Task: estimate the HSE result for S$_\text{F}$ in orthorhombic BaF$_2$ (Wyck. 4c, x/a = 0.47, y/b = 0.25, z/c = 0.83) (remark: further charges may be stable).
Answer: transition level above valence band (0/-1) 4.32 eV and transition level below conduction band (0/-1) 4.80 eV

Q: What does r²SCAN give for Y2O2Se (P-3m1) (at 600 K)?
A: The cubic forces at classical thermal displacements percent of harmonic is 20, the four phonon percent of heat carrying phonons scattering is 9 and the tunnelling percent of conductivity is 3.

Q: What does r²SCAN give for ThCdAsN (R$\bar{3}$m)?
A: The mean Bader basin volume (Th) is 20.8 Å³, the mean Bader basin volume (Cd) is 19.8 Å³, the mean Bader basin volume (As) is 26.9 Å³ and the mean Bader basin volume (N) is 16.3 Å³.

Task: estimate the r²SCAN result for Na3AuTe2 (No. 167).
Answer: lowest optical phonon at the zone centre (negative if imaginary) 40.85 cm⁻¹, mean electronic relative permittivity 5.040, long-wavelength refractive index (mean over directions) 2.245 and birefringence (extraordinary less ordinary index) 0.653

Task: estimate the r²SCAN result for intermetallic W$_2$Ti (Cmcm) (cell parameters taken from W$_2$Mo).
Answer: calculated band gap 0.00 eV

Task: estimate the r²SCAN+U result for CaMn(BO$_3$)$_2$ (R$\bar{3}$) (temperature: 600 K).
Answer: median free path (heat carriers) 18 nm, median speed (heat carriers) 4.3 km/s and median lifetime (heat carriers) 3.4 ps

Q: What does r²SCAN+rVV10 give for Na3MnNp2Te6 (C2/m)?
A: The states at Fermi level with spin-orbit coupling is 0.24 per eV per atom.

Task: estimate the HSE result for the palladium chromium telluride PdCrTe$_4$ (P2/m).
Answer: calculated band gap 0.00 eV